First-principles data

trigonal Mg3Si4B6F40 (space group P-3, #147) by r²SCAN -> volume of the conventional unit cell 702.8 Å³, number of formula units Z 1
trigonal Hg23Se3 (space group P3m1, #156) by r2SCAN+rVV10 -> unit cell volume 682.5 Å³, number of atoms in the cell 26, volume per atom 26.25 Å³
ZrP2Se6 (space group R3) by r²SCAN -> unit cell volume (hexagonal axes, 27 atoms) 785.2 Å³
orthorhombic Bi3Pd2YSr (space group Pmm2, #25) by r²SCAN -> unit cell volume (Z = 2) 388.1 Å³
Mg3RuAg2In3 (space group P-62m) by r²SCAN -> unit-cell volume (Z = 1) 175.2 Å³
trigonal Ag2BaS2 (space group P-3m1, #164) by r²SCAN -> unit cell volume (5 atoms) 120.6 Å³
orthorhombic TlPbCl3 (thallium lead trichloride) (space group Cmcm, #63) by r2SCAN+rVV10 -> cell volume V 598.8 Å³, number of atoms in the cell 20
Ca2PtAuP2 (space group Amm2) by PET-OMat-S (machine-learned potential) -> volume of the conventional unit cell (Z = 2) 249.3 Å³, volume per atom 20.78 Å³
K8Li3Cr4O16 (space group P1) by r2SCAN+U -> conventional cell volume 490.7 Å³, number of atoms in the cell 31
rhombohedral CuPd (space group R-3m, #166) by PET-MAD-S 1.6 (machine-learned potential) -> unit cell volume (hexagonal axes) 80.21 Å³, number of formula units Z 3
Cd4SeSPo2 (space group I-4) by optB88-vdW -> unit cell volume (16 atoms) 539.9 Å³
cubic Co4MnTi (space group F-43m, #216) by GGA-PBEsol -> conventional cell volume 278.8 Å³, number of formula units Z 4
Ag2PbMo2O8 (space group R-3m) by GGA-PBEsol -> volume of the conventional unit cell (hexagonal axes, 39 atoms) 579.5 Å³, volume per atom 14.86 Å³
rhombohedral Ga3InO6 (space group R3, #146) by r²SCAN -> cell volume (hexagonal axes, 30 atoms) 310.4 Å³, volume per atom 10.35 Å³
tetragonal Hg2Cd2MgS5 (space group I-4m2, #119) by PET-OMat-S (machine-learned potential) -> unit cell volume (20 atoms) 516.2 Å³
InGaI6 (space group C2) by optB88-vdW -> volume of the conventional unit cell 629.2 Å³, number of formula units Z 2
Rb2Cu2TiS4 (space group P42/mcm) by r2SCAN+rVV10 -> unit cell volume (Z = 2) 405.4 Å³
orthorhombic CeS3 (space group Cmcm, #63) by r2SCAN+rVV10 -> volume of the conventional unit cell (16 atoms) 398.2 Å³
monoclinic BiTl2SbS4 (space group C2/m, #12) by GGA-PBEsol -> unit cell volume (16 atoms) 407.5 Å³, volume per atom 25.47 Å³
trigonal Zr6CN5 (space group P-3m1, #164) by PET-OMat-S (machine-learned potential) -> unit-cell volume 147.6 Å³, number of formula units Z 1
In (space group I4/mmm) by r²SCAN -> volume of the unit cell (2 atoms) 52.84 Å³
orthorhombic GaMg2AsN4 (space group Pmn21, #31) by HSE -> volume of the conventional unit cell (Z = 2) 187.7 Å³
orthorhombic InNi2Sb (space group Pmn21, #31) by SevenNet-0 (machine-learned potential) -> volume of the conventional unit cell 132.5 Å³, number of formula units Z 2, volume per atom 16.57 Å³
monoclinic RbAsSe2 (space group C2/c, #15) by r2SCAN+rVV10 -> unit-cell volume 2108 Å³, number of formula units Z 16